monoclinic Sn₃C₂Ge (Pm) / GGA-PBE / volume of the unit cell: 244.6 Å³ / number of formula units Z: 2 / volume per atom: 20.38 Å³
triclinic Al₄Te₃SeAt₄ (P1) / HSE06+D3 / volume of the unit cell: 462.9 Å³ / number of atoms in the cell: 12 / volume per atom: 38.58 Å³
perovskite CaMoO₃ / r²SCAN+U+rVV10 / volume of the unit cell: 237.8 Å³ / number of atoms in the cell: 20
tetragonal SnSiO₄ (I-4) / HSE / volume of the unit cell: 221.3 Å³ / number of formula units Z: 2
rhombohedral Co₃NiTe₈ (R-3) / PET-OMat-S (machine-learned potential) / volume of the unit cell (hexagonal axes): 766.3 Å³ / number of atoms in the cell: 36
MoP2 (P63/mmc) / r²SCAN / volume of the unit cell (Z = 2): 98.76 Å³
InGa3O6 (R3) / DFT-LDA / volume of the unit cell (hexagonal axes): 304.2 Å³ / number of formula units Z: 3 / volume per atom: 10.14 Å³
Ta3NbC2 (Pm) / N12 / volume of the unit cell: 81.28 Å³ / number of atoms in the cell: 6
tetragonal PrNiO₂ (P4/mmm) / GGA-PBEsol / volume of the unit cell: 47.32 Å³ / number of formula units Z: 1 / volume per atom: 11.83 Å³
orthorhombic Sr₂CaAlO₄F (Fmmm) / HSE / volume of the unit cell (Z = 8): 967.0 Å³
cubic BaWO₃ (Pm-3m) / r²SCAN / volume of the unit cell (Z = 1): 66.43 Å³
SrNiCuGa (R3m) / GGA-PBEsol / volume of the unit cell (hexagonal axes, 12 atoms): 234.4 Å³
tetragonal Pb₂CdSSe₂ (I4mm) / GGA-PBEsol / volume of the unit cell (12 atoms): 307.2 Å³ / volume per atom: 25.60 Å³
orthorhombic InGa₂AlP₄ (Amm2) / r²SCAN / volume of the unit cell: 691.5 Å³ / number of atoms in the cell: 32
cubic Yb₄AgPt₃Sb₄ (P-43m) / r²SCAN / volume of the unit cell: 288.9 Å³ / number of formula units Z: 1 / volume per atom: 24.08 Å³
orthorhombic BaLaPdPt (Pmmn) / r²SCAN+rVV10 / volume of the unit cell (Z = 2): 218.6 Å³
cubic Co₂AlGa (Fm-3m) / r²SCAN / volume of the unit cell (16 atoms): 181.8 Å³
orthorhombic La₃Pd₄Zn₄ (Immm) / r²SCAN+rVV10 / volume of the unit cell: 443.1 Å³ / number of atoms in the cell: 22
In2PSb (Cm) / DFT-LDA / volume of the unit cell (8 atoms): 184.6 Å³ / volume per atom: 23.07 Å³
rhombohedral MgHg₃S₄ (R3m) / r²SCAN / volume of the unit cell (hexagonal axes): 605.5 Å³ / number of atoms in the cell: 24 / volume per atom: 25.23 Å³
SnH (R-3m) / r²SCAN+D3(BJ) / volume of the unit cell (hexagonal axes, 12 atoms): 235.0 Å³
orthorhombic PbTi₂SnO₆ (Amm2) / MACE-MPA-0 (machine-learned potential) (remark: doubtful: it relaxed to a cell whose proportions differ from the given one's by over 8%) / volume of the unit cell: 290.0 Å³ / number of atoms in the cell: 20
cubic bismuth monoselenide (Fm-3m) / r²SCAN / volume of the unit cell: 229.3 Å³ / number of atoms in the cell: 8
hexagonal TaIrCo (P6₃/mmc) / N12 / volume of the unit cell: 81.90 Å³ / number of atoms in the cell: 6
tetragonal RhNbO₄ (I4₁md) / DFT-LDA / volume of the unit cell (24 atoms): 263.4 Å³ / volume per atom: 10.98 Å³
orthorhombic RbMg₃CdP₃ (Pmm2) / r²SCAN / volume of the unit cell: 196.2 Å³ / number of formula units Z: 1
rhombohedral GaAl₃O₆ (R-3) / MACE-MPA-0 (machine-learned potential) / volume of the unit cell (hexagonal axes): 542.5 Å³ / number of formula units Z: 6
WCSi (I4mm) / MACE-MPA-0 (machine-learned potential) / volume of the unit cell: 74.52 Å³ / number of atoms in the cell: 6
monoclinic Zn₄SSeTe₂ (Cm) / r²SCAN / volume of the unit cell: 396.3 Å³ / number of formula units Z: 2
tetragonal LiNi₄O₅ (I4/m) / r²SCAN / volume of the unit cell (20 atoms): 174.4 Å³
KZn2(BO3)Cl2 (R32) / r²SCAN+rVV10 / volume of the unit cell (hexagonal axes): 547.6 Å³ / number of formula units Z: 3
CaAu4Ag2 (I4/mmm) / GGA-PBEsol / volume of the unit cell (14 atoms): 265.2 Å³ / volume per atom: 18.94 Å³